First-principles data

At the r²SCAN+rVV10 level, Cr2TiO8 in C2/m shows a D_calc of 3.24 g/cm^3, an energy relative to competing phases of 1 meV atom⁻¹ and a cohesive energy of 5.36 eV/atom. According to r2SCAN, tetragonal BiOI has a net magnetic moment μ of 0.00 μB per atom.